Simulation summary

formula & space group & method & remark & result & experiment \\
\hline
Fe2OF3 & Cm & r2SCAN+U & - & formation energy relative to the convex hull 47 meV atom⁻¹; ρ 4.38 g/cc & - \\
CrSmTeO6 & P-31c & r2SCAN+U & 4f levels left out & formation energy relative to the convex hull 0.0 meV atom⁻¹; ρ 6.17 g/cc; net moment of the non-4f electrons 0.00 μB per formula unit; formation energy with SOC -2.382 eV per atom & - \\
perovskite manganese metatitanate & - & r2SCAN+U & - & formation energy relative to the convex hull 51 meV atom⁻¹; ρ 4.84 g/cc & MnTiO3 (pyrophanite, R-3): density 4.54 g/cm³ (specific gravity of mineral) \\
AlGaMgO4 & P4122 & DFT (r2SCAN) & - & formation energy relative to the convex hull 0.0 meV atom⁻¹; crystal binding energy relative to isolated atoms 5.63 eV per atom; ρ 4.55 g/cc & - \\
PuCuCsSe3 & Cmcm & r2SCAN+rVV10 & - & formation energy relative to the convex hull 0.0 meV atom⁻¹; crystal binding energy relative to isolated atoms 4.17 eV per atom; ρ 6.52 g/cc; formation energy with SOC -1.386 eV per atom & - \\
FeCuRaF7 & C2 & r2SCAN+U & - & formation energy relative to the convex hull 0.0 meV atom⁻¹; ρ 5.82 g/cc; formation energy with SOC -2.890 eV per atom & - \\
PuLiK2Br6 & P21/c & r2SCAN+rVV10 & - & formation energy relative to the convex hull 32 meV atom⁻¹; crystal binding energy relative to isolated atoms 3.53 eV per atom; ρ 4.32 g/cc; formation energy with SOC -1.911 eV per atom & - \\
Cs2ZnPdF6 & Fm-3m & DFT (r2SCAN) & - & formation energy relative to the convex hull 28 meV atom⁻¹; crystal binding energy relative to isolated atoms 3.66 eV per atom; ρ 5.77 g/cc & - \\
AcK2RbCl6 & P21/c & r2SCAN+rVV10 & - & formation energy relative to the convex hull 77 meV atom⁻¹; crystal binding energy relative to isolated atoms 3.94 eV per atom; ρ 2.95 g/cc; formation energy with SOC -2.502 eV per atom & - \\
SrS2 & C2/c & r2SCAN+rVV10 & - & formation energy relative to the convex hull 18 meV atom⁻¹; crystal binding energy relative to isolated atoms 4.34 eV per atom; ρ 3.33 g/cc & - \\
ReRb2OCl5 & I4mm & r2SCAN+rVV10 & - & formation energy relative to the convex hull 49 meV atom⁻¹; crystal binding energy relative to isolated atoms 3.81 eV per atom; ρ 3.94 g/cc; formation energy with SOC -1.691 eV per atom & - \\
Lu3O4Br & Cmcm & DFT (r2SCAN) & - & formation energy relative to the convex hull 10 meV atom⁻¹; crystal binding energy relative to isolated atoms 6.80 eV per atom; ρ 8.57 g/cc & - \\
RhRb2Cs2O4 & C2/m & DFT (r2SCAN) & - & formation energy relative to the convex hull 3 meV atom⁻¹; crystal binding energy relative to isolated atoms 3.46 eV per atom; ρ 4.85 g/cc & - \\
olivine iron(III) phosphate & - & r2SCAN+U & - & formation energy relative to the convex hull 9 meV atom⁻¹; ρ 3.77 g/cc & density 3.69 g/cm³ (η, crystal structure) \\
CuC10N2H6I4Cl2 & P-1 & r2SCAN+rVV10 & - & formation energy relative to the convex hull 318 meV atom⁻¹; crystal binding energy relative to isolated atoms 4.51 eV per atom; ρ 3.04 g/cc; formation energy with SOC 0.026 eV per atom & - \\
antimony(III) sulfide & R-3m & r2SCAN+rVV10 & - & formation energy relative to the convex hull 76 meV atom⁻¹; crystal binding energy relative to isolated atoms 3.21 eV per atom; ρ 4.63 g/cc; formation energy with SOC -0.232 eV per atom & Sb2S3 (Pnma): cohesive energy 3.12 eV per atom (heats of formation); Sb2S3 (amorphous, orange): formation enthalpy -36 kcal/mol, or -0.312 eV/atom (298 K); Sb2S3 (stibnite, Pnma): density 4.63 g/cm³ (calculated from X-ray cell) \\
W8Sn5O22 & P63/m & r2SCAN+U & - & formation energy relative to the convex hull 27 meV atom⁻¹; ρ 8.30 g/cc & - \\
V2AmGdO8 & I-4m2 & DFT (r2SCAN) & - & formation energy relative to the convex hull 1 meV atom⁻¹; crystal binding energy relative to isolated atoms 6.33 eV per atom; ρ 6.23 g/cc; formation energy with SOC -3.143 eV per atom & - \\
CaMg14NiO16 & P4/mmm & r2SCAN+U & - & formation energy relative to the convex hull 38 meV atom⁻¹; ρ 3.75 g/cc & - \\
MnVBr4 & P2/m & r2SCAN+U+rVV10 & - & formation energy relative to the convex hull 0.0 meV atom⁻¹; ρ 4.49 g/cc & - \\
RbScCr2O8 & P-3m1 & DFT (r2SCAN) & - & formation energy relative to the convex hull 0.0 meV atom⁻¹; crystal binding energy relative to isolated atoms 5.25 eV per atom; ρ 2.93 g/cc & - \\
TlPmGeBr6 & P312 & r2SCAN+rVV10 & 4f levels left out & formation energy relative to the convex hull 55 meV atom⁻¹; ρ 4.70 g/cc; formation energy with SOC -1.307 eV per atom & - \\
Mg2BiTlO6 & R3 & DFT (r2SCAN) & - & formation energy relative to the convex hull 0.0 meV atom⁻¹; crystal binding energy relative to isolated atoms 4.21 eV per atom; ρ 7.65 g/cc; formation energy with SOC -1.670 eV per atom & - \\
cadmium(II) selenide & Pmmn & r2SCAN+rVV10 & - & formation energy relative to the convex hull 94 meV atom⁻¹; crystal binding energy relative to isolated atoms 2.65 eV per atom; ρ 5.19 g/cc & CdSe (P63mc): cohesive energy 484 kJ/mol (heats of formation), density 5.74 g/cm³ (300 K) \\
K2AgPu2S6 & C2/m & r2SCAN+rVV10 & - & formation energy relative to the convex hull 115 meV atom⁻¹; crystal binding energy relative to isolated atoms 4.20 eV per atom; ρ 4.80 g/cc; formation energy with SOC -1.398 eV per atom & - \\
Rb4AtBr3 & Cmmm & r2SCAN+rVV10 & - & formation energy relative to the convex hull 17 meV atom⁻¹; ρ 3.81 g/cc; formation energy with SOC -1.820 eV per atom & - \\
Cd4GeSe6 & Cc & r2SCAN+rVV10 & - & formation energy relative to the convex hull 1 meV atom⁻¹; crystal binding energy relative to isolated atoms 2.94 eV per atom; ρ 5.69 g/cc & density 5.57 g/cm³ (monoclinic, directly measured density) \\
C8H6BrN3O2 & P-1 & r2SCAN+rVV10 & - & formation energy relative to the convex hull 235 meV atom⁻¹; crystal binding energy relative to isolated atoms 5.09 eV per atom; ρ 2.02 g/cc & - \\
LaCe(AsO4)2 & I-4m2 & r2SCAN+U & - & formation energy relative to the convex hull 12 meV atom⁻¹; ρ 5.19 g/cc & - \\
MoCuBa2O6 & I4/mmm & r2SCAN+U & - & formation energy relative to the convex hull 12 meV atom⁻¹; ρ 6.57 g/cc & - \\
Zr3Tl2OF12 & R-3m & DFT (r2SCAN) & - & formation energy relative to the convex hull 0.0 meV atom⁻¹; crystal binding energy relative to isolated atoms 5.54 eV per atom; ρ 5.96 g/cc; formation energy with SOC -3.593 eV per atom & - \\
C20H30Li2N2O12 & P-1 & r2SCAN+rVV10 & - & formation energy relative to the convex hull 109 meV atom⁻¹; crystal binding energy relative to isolated atoms 4.70 eV per atom; ρ 1.44 g/cc & - \\